DFT results

r²SCAN+rVV10 run on Be2MgH6 (Ibam, #72) (remark: the crystal is unstable) finished: energy required to liberate one H2 molecule = 0.17 eV per molecule